Computed values

| formula | space group | theory | EFG tensor eigenvalue V_zz for Sc [×10²¹ V/m²] | η_Q(Sc) | magnitude of the Sc quadrupole coupling constant [MHz] | frequency of the uppermost Sc NQR line [MHz] | EFG tensor eigenvalue V_zz for Rh [×10²¹ V/m²] | η_Q(Rh) |
|---|---|---|---|---|---|---|---|---|
| tetragonal Rh4ScB4 | P42/nmc, #137 | r²SCAN | -3.41 | 0.00 | 18.1 | 3.89 | -2.73 | 0.66 |